Crystal; Space group; Method; Result
V2Al5Ge5; Cmcm, no. 63; r2SCAN; "interband part of Im ε(ω) at a photon energy of 3 eV 25; interband part of Im ε(ω) at a photon energy of 5 eV 13"
Au6Ga2Sn; C2/m, no. 12; r2SCAN; "interband part of Im ε(ω) at a photon energy of 3 eV 7.7; interband part of Im ε(ω) at a photon energy of 5 eV 4.8"
Sr3Al2Ge2; C2/m; r2SCAN; "interband part of Im ε(ω) at a photon energy of 3 eV 12; interband part of Im ε(ω) at a photon energy of 5 eV 5.5"
CaPt2Au3; P6/mmm, no. 191; r2SCAN; "interband part of Im ε(ω) at a photon energy of 3 eV 11; interband part of Im ε(ω) at a photon energy of 5 eV 4.7"
CaTiPd2; P4/mmm, no. 123; r2SCAN; "interband part of Im ε(ω) at a photon energy of 0.5 eV 24; interband part of Im ε(ω) at a photon energy of 0.75 eV 45; interband part of Im ε(ω) at a photon energy of 1 eV 48; interband part of Im ε(ω) at a photon energy of 1.25 eV 22; interband part of Im ε(ω) at a photon energy of 1.5 eV 20; interband part of Im ε(ω) at a photon energy of 2 eV 14"
Y3MgRhIr2In2; Amm2, no. 38; r2SCAN; "interband part of Im ε(ω) at a photon energy of 0.5 eV 80; interband part of Im ε(ω) at a photon energy of 0.75 eV 62; interband part of Im ε(ω) at a photon energy of 1 eV 32; interband part of Im ε(ω) at a photon energy of 1.25 eV 27; interband part of Im ε(ω) at a photon energy of 1.5 eV 27; interband part of Im ε(ω) at a photon energy of 2 eV 16"
YRh2PdGa4; R-3m, no. 166; r2SCAN; "interband part of Im ε(ω) at a photon energy of 3 eV 11; interband part of Im ε(ω) at a photon energy of 5 eV 6.8"
HfZrNi4; F-43m; r2SCAN; "interband part of Im ε(ω) at a photon energy of 0.5 eV 67; interband part of Im ε(ω) at a photon energy of 0.75 eV 50; interband part of Im ε(ω) at a photon energy of 1 eV 48; interband part of Im ε(ω) at a photon energy of 1.25 eV 54; interband part of Im ε(ω) at a photon energy of 1.5 eV 61; interband part of Im ε(ω) at a photon energy of 2 eV 26"
Y2Cu2Al3; C2/m, no. 12; r2SCAN; "interband part of Im ε(ω) at a photon energy of 0.5 eV 51; interband part of Im ε(ω) at a photon energy of 0.75 eV 48; interband part of Im ε(ω) at a photon energy of 1 eV 40; interband part of Im ε(ω) at a photon energy of 1.25 eV 38; interband part of Im ε(ω) at a photon energy of 1.5 eV 26; interband part of Im ε(ω) at a photon energy of 2 eV 20"
Zr8C5; R-3m, no. 166; r2SCAN; "interband part of Im ε(ω) at a photon energy of 0.5 eV 56; interband part of Im ε(ω) at a photon energy of 0.75 eV 34; interband part of Im ε(ω) at a photon energy of 1 eV 27; interband part of Im ε(ω) at a photon energy of 1.25 eV 21; interband part of Im ε(ω) at a photon energy of 1.5 eV 15; interband part of Im ε(ω) at a photon energy of 2 eV 14"
PdGa2Al; Cmcm, no. 63; r2SCAN; "interband part of Im ε(ω) at a photon energy of 3 eV 17; interband part of Im ε(ω) at a photon energy of 5 eV 6.7"
Hf6CoSb2; P-62m; r2SCAN; "interband part of Im ε(ω) at a photon energy of 3 eV 14; interband part of Im ε(ω) at a photon energy of 5 eV 11"
Ta2V3Sn; P63/mmc, no. 194; r2SCAN; "interband part of Im ε(ω) at a photon energy of 0.5 eV 88; interband part of Im ε(ω) at a photon energy of 0.75 eV 47; interband part of Im ε(ω) at a photon energy of 1 eV 36; interband part of Im ε(ω) at a photon energy of 1.25 eV 35; interband part of Im ε(ω) at a photon energy of 1.5 eV 34; interband part of Im ε(ω) at a photon energy of 2 eV 24"
Ba4Pt; Pm-3m; r2SCAN; "interband part of Im ε(ω) at a photon energy of 0.5 eV 38; interband part of Im ε(ω) at a photon energy of 0.75 eV 23; interband part of Im ε(ω) at a photon energy of 1 eV 18; interband part of Im ε(ω) at a photon energy of 1.25 eV 20; interband part of Im ε(ω) at a photon energy of 1.5 eV 12; interband part of Im ε(ω) at a photon energy of 2 eV 11"
Cu2Au3; I4/mmm; r2SCAN; "interband part of Im ε(ω) at a photon energy of 3 eV 7.6; interband part of Im ε(ω) at a photon energy of 5 eV 5.1"
Ti3MoZn; Cmcm, no. 63; r2SCAN; "interband part of Im ε(ω) at a photon energy of 3 eV 20; interband part of Im ε(ω) at a photon energy of 5 eV 7.7"